Simulation summary

When Ge2Sn3Si2C (Amm2) is calculated with PBEsol+SOC (remark: doubtful: it includes the strain energy of another functional's geometry), the formation energy referenced to the Amm2 phases of Ge2Si5C and Ge2Sn5C is 140.9 meV atom⁻¹.